Calculated properties

We ran r2SCAN+rVV10 on monolayer Mo<sub>0.75</sub>W<sub>0.25</sub>Se<sub>2</sub> stacked on monolayer WSe<sub>2</sub> and found that its interface binding energy is 17.43 meV/Å², its d<sub>interlayer</sub> is 3.538 Å and its interfacial dipole shift is 0.037 eV. We ran r2SCAN on MgTa<sub>2</sub>O<sub>6</sub> (magnesium tantalum oxide) (#136) and found that its electronic dielectric permittivity ε<sub>el</sub> (r2SCAN meta-GGA) is 4.69. When Li<sub>3</sub>Pu<sub>2</sub>Cl<sub>8</sub> (lithium plutonium chloride) (#2) is calculated with r2SCAN, the ΔE to next VB (same spin) is 0.26 eV. When free holes in HfS<sub>3</sub> (hafnium sulfide) (#11) is calculated with HSE06 + spin-orbit coupling, the Seebeck coefficient at 600 K and a carrier concentration of 1e+18 cm⁻³ is 689 μV/K, the Seebeck coefficient at 600 K and a carrier concentration of 1e+19 cm⁻³ is 491 μV/K, the Seebeck coefficient at 600 K and a carrier concentration of 1e+20 cm⁻³ is 295 μV/K and the Seebeck coefficient at 600 K and a carrier concentration of 1e+21 cm⁻³ is 119 μV/K. We ran r2SCAN + spin-orbit coupling on Ba<sub>2</sub>ScTaS<sub>6</sub> (barium scandium tantalum sulfide) (#14) (remark: The undoped crystal's own electrons and holes change the coefficient by 10 μV/K or more up to 10¹⁹ per cm³ at 900 K, and the second set's often at heavier doping and lower temperature too. Those values, of which some even have their sign reversed, hang on the gap, and on giving electrons and holes the same relaxation time. r2SCAN usually makes a gap too narrow. HSE06 gives these bands a gap of 1.47 eV) and found that its intrinsic carrier concentration n<sub>i</sub> at T = 600 K is 1e+16 cm^-3 and its intrinsic carrier concentration n<sub>i</sub> at T = 900 K is 6.3e+17 cm^-3. We ran r2SCAN on Ba2LaCo2TaO8 (P4/mmm) and found that its energy above hull (E<sub>hull</sub>) is 28 meV atom⁻¹, its cohesive energy is 6.17 eV atom⁻¹ and its theoretical density is 7.33 g/cm^3. When an Al(110) contact to single-layer SnS is calculated with r2SCAN+rVV10, the unrelaxed interfacial cleavage energy is 0.850 J/m^2, the out-of-plane spacing between the 2D layer and the electrode is 2.336 Å, the contact work function is 4.120 eV and the vacuum level change (sheet-covered minus bare surface) is -0.266 eV. When the Yb-Cr-Al compound YbCr<sub>4</sub>Al<sub>8</sub> (#139) is calculated with r2SCAN, the Fermi-level density of states is 0.38 per eV per atom.